Simulation summary

Tl2USe2S2 [No. 71]
functional: r²SCAN+rVV10
m*_h,a: 0.64 m₀
effective hole mass along the crystallographic c axis: 0.82 m₀
hole effective mass along [010]: 3.2 m₀

Fr2(NO2)(NO3) [No. 46]
functional: r²SCAN
effective hole mass along the crystallographic c axis: 32 m₀

thallium titanium tungsten oxide Tl2TiW3O12 [No. 166]
functional: r²SCAN
hole effective mass in the ab plane: 3.2 m₀
effective hole mass along the crystallographic c axis: 1.6 m₀

Na2PmBiS4 [P2/m]
functional: r²SCAN
effective hole mass along a direction 9° from the a axis: 0.28 m₀
hole effective mass at 9° from the normal to the ab plane: 1.3 m₀
hole effective mass along [010]: 1.6 m₀

NaPuSiS4 [No. 2]
functional: r²SCAN
hole effective mass along [010]: 12 m₀
effective hole mass along a direction 6° from the a axis: 46 m₀

K6CoS4 [P63mc]
functional: r²SCAN+rVV10
effective hole mass along the crystallographic c axis: 8.4 m₀

lithium aluminum vanadium oxide Li3Al2VO6 [No. 12]
functional: r²SCAN+U
effective hole mass along a direction 2° from the a axis: 2.4 m₀
hole effective mass at 2° from the normal to the ab plane: 20 m₀
hole effective mass along [010]: 22 m₀

Rb5SiAs3 [No. 62]
functional: r²SCAN+rVV10
hole effective mass along [010]: 1.9 m₀
effective hole mass along the crystallographic c axis: 2.0 m₀
m*_h,a: 6.8 m₀

C28H20Br2HgN8O2 [No. 2]
functional: r²SCAN+rVV10
m*_h,a: 1.1 m₀

barium lanthanum copper telluride BaLaCuTe3 [No. 11]
functional: r²SCAN+rVV10
hole effective mass along [010]: 0.40 m₀
hole mass 6° off [101]: 5.2 m₀
hole mass 4° off [10−1]: 23 m₀

SiP4H8 [P21/c]
functional: r²SCAN+rVV10
hole effective mass along [010]: 1.8 m₀
effective hole mass along a direction 2° from the a axis: 4.1 m₀
hole effective mass at 2° from the normal to the ab plane: 15 m₀

PtTe2S6 [No. 12]
functional: r²SCAN+rVV10
hole effective mass along [010]: 0.80 m₀
effective hole mass along a direction tilted 4° from the c axis: 0.95 m₀
m_h* (4° from a*): 2.4 m₀

copper beryllium tin telluride Cu2BeSnTe4 [No. 82]
functional: r²SCAN+rVV10
hole effective mass in the ab plane: 0.41 m₀
effective hole mass along the crystallographic c axis: 0.43 m₀

CsAsO3 [No. 14]
functional: r²SCAN
effective hole mass along a direction 3° from the a axis: 13 m₀
hole effective mass along [010]: 34 m₀

arsenopyrite-type RuSbTe [P21/c]
functional: r²SCAN
m_h* (5° from a*): 0.81 m₀
hole effective mass along [010]: 0.85 m₀
effective hole mass along a direction tilted 5° from the c axis: 1.8 m₀

sodium indium chromium bromide Na3In3CrBr8 [No. 12]
functional: r²SCAN+U+rVV10
effective hole mass along a direction 6° from the a axis: 3.4 m₀
hole effective mass along [010]: 9.7 m₀
hole effective mass at 6° from the normal to the ab plane: 12 m₀

rubidium yttrium plutonium oxide Rb4Y3PuO8 [No. 166]
functional: r²SCAN
hole effective mass in the ab plane: 28 m₀
effective hole mass along the crystallographic c axis: 39 m₀

barium manganese chloride BaMnCl5 [No. 9]
functional: r²SCAN+U+rVV10
hole mass 4° off [10−1]: 1.2 m₀
hole mass 5° off [101]: 9.8 m₀
hole effective mass along [010]: 20 m₀

sodium silver protactinium chloride Na2AgPaCl8 [No. 10]
functional: r²SCAN+rVV10
[101] hole mass: 1.1 m₀
hole effective mass along [010]: 2.1 m₀

Li(H2Se)(SeH) [No. 12]
functional: r²SCAN+rVV10
hole effective mass along [010]: 0.90 m₀
m_h* (16° from a*): 0.93 m₀
effective hole mass along a direction tilted 16° from the c axis: 13 m₀

thallium lead iron fluoride TlPbFeF6 [No. 143]
functional: r²SCAN+U
hole effective mass in the ab plane: 3.0 m₀
effective hole mass along the crystallographic c axis: 6.3 m₀

barium niobium oxide Ba5Nb2O10 [No. 36]
functional: r²SCAN
effective hole mass along the crystallographic c axis: 9.6 m₀

actinium aluminum chromium oxide Ac3Al2CrO9 [No. 164]
functional: r²SCAN+U
hole effective mass in the ab plane: 4.0 m₀
effective hole mass along the crystallographic c axis: 3.7 m₀

Sr2GdOsO6 [C2/m]
functional: r²SCAN
m_h* (2° from a*): 1.9 m₀
effective hole mass along a direction tilted 2° from the c axis: 4.5 m₀
hole effective mass along [010]: 4.5 m₀

double perovskite Ba2NdNbO6
functional: r²SCAN
effective hole mass along a direction tilted 24° from the c axis: 2.8 m₀
m_h* (24° from a*): 3.4 m₀
hole effective mass along [010]: 5.0 m₀

MgNi2Cl6 [C2/m]
functional: r²SCAN+U+rVV10
hole effective mass along [010]: 0.63 m₀

potassium sodium bismuth bromide KNa2BiBr6 [No. 146]
functional: r²SCAN+rVV10
hole effective mass in the ab plane: 5.6 m₀
effective hole mass along the crystallographic c axis: 5.6 m₀

SrCaMgCl6 [P-31c]
functional: r²SCAN+rVV10
hole effective mass in the ab plane: 18 m₀
effective hole mass along the crystallographic c axis: 1.4 m₀